Computed values

With DFT (r2SCAN), we obtain for gurimite (barium orthovanadate) a magnetic moment of 0.01 μB/formula unit.